Ni3Ca2 (Cmce) by r²SCAN -> calculated band gap 0.00 eV
Cu4AgCo(1 1 0) slab (P4mm), d_slab = 3.7 Å by GGA-PBEsol -> calculated band gap 0.00 eV
FeSiF6 (P-1) by HSE06 -> calculated band gap 4.33 eV
Ba3ScMn2O9 (P-3m1) by HSE06 (remark: not the ground state) -> calculated band gap 0.00 eV
VRb2F4 (I4/mmm) by r²SCAN+U -> calculated band gap 2.43 eV
IrYH3 (Cmcm) by r²SCAN -> calculated band gap 0.00 eV
Ba3CoRu2O9 (Cmcm) by HSE06 -> calculated band gap 2.24 eV
double perovskite BiLaSr2O6 by HSE06 -> calculated band gap 3.49 eV